r²SCAN predicts that the CaNi₂Si₂ (001) surface (I4/mmm, No. 139) (outermost layer half a plane of Ca, subsurface Si) has a surface energy of 1.47 J/m2.
r²SCAN predicts that Sr₅(BO₃)₃Br (C222₁, No. 20) has a ΔE_hull of 10 meV per atom, a cohesive energy Ec of 6.06 eV atom⁻¹ and a ρ_calc of 4.28 g/cm3.
r²SCAN + spin-orbit coupling gives valence-band holes in AgNbS₃ (Cmcm, No. 63) (remark: The undoped crystal's own electrons and holes change the coefficient by 10 μV/K or more up to 10¹⁹ per cm³ at 300 K, up to 10²⁰ at 600 K and up to 10²⁰ at 900 K, and the second set's often at heavier doping and lower temperature too. Those values hang on the overlap, and on giving electrons and holes the same relaxation time. r2SCAN can close a real gap. HSE06 gives these bands a gap of 0.29 eV) a (S²σ/τ)_max at T = 300 K of 3.2 ×10¹⁰ W/(m K² s), a (S²σ/τ)_max at T = 600 K of 12 ×10¹⁰ W/(m K² s) and a (S²σ/τ)_max at T = 900 K of 24 ×10¹⁰ W/(m K² s).
r²SCAN predicts that Co4SiGe (Pmc21) has an a-axis lattice constant of 3.757 Å, a b of 7.062 Å and a cell parameter along the c axis of 4.930 Å.
HSE06 predicts that Ni8Zn3Hg3Ge2 (Amm2) has a theoretical band gap of 0.00 eV.
r²SCAN predicts that W₂Al₅ (P4/mbm, No. 127) (remark: metallic, and in good metals electrons carry most of the heat) has a B/G of 1.73, a longitudinal speed of sound of 6.08 km s⁻¹, a transverse speed of sound of 3.48 km s⁻¹, an average speed of sound of 3.86 km s⁻¹, a ΘD of 455 K and a κL,min of 1.1 W/m-K.
r²SCAN gives MgRuNbO₆ (P4₂nm, No. 102) a principal EFG component Vzz at the Mg site of 0.39 ×10²¹ V/m², an EFG asymmetry (Mg) of 0.75, a Mg quadrupolar coupling magnitude of 1.89 MHz, a highest pure quadrupole resonance frequency of magnesium of 0.521 MHz, a principal EFG component Vzz at the Ru site of 1.53 ×10²¹ V/m² and an EFG asymmetry (Ru) of 0.76.
r²SCAN gives Ba₂SrAg₂ (P4/mbm, No. 127) a n(Ba 5p) per atom summed over filled states of 6.0, a DOS-weighted average of E − EF over occupied Ba 5p states of -14.48 eV, a n(Ag 4d) per atom summed over filled states of 9.9 and a DOS-weighted average of E − EF over occupied Ag 4d states of -4.95 eV.
r²SCAN+U gives RbPuF₅ (P-1, No. 2) a principal EFG component Vzz at the Rb site of 3.03 ×10²¹ V/m², an EFG asymmetry (Rb) of 0.95, a Rb quadrupolar coupling magnitude of 9.79 MHz and a highest pure quadrupole resonance frequency of rubidium of 5.59 MHz.
HISS predicts that a neutral H interstitial defect in TiGa (P-1, No. 2) (periodic cell with 32 atoms) has an electronic density of states near the Fermi level (within about 0.4 eV) of 0.500 states/eV per atom.
r²SCAN gives Hf₂Nb₄Ge₃C₄ (P-6m2, No. 187) a modulus of elasticity in shear of 95 GPa and a Young's modulus of 246 GPa.
r²SCAN with HSE06 band edges predicts that As on Se's site in zinc-blende BeSe (F-43m) (remark: further charges may be stable) has an acceptor ionization energy (0/1−) of 1.29 eV and a (0/1−) level's depth below the conduction band minimum of 2.20 eV.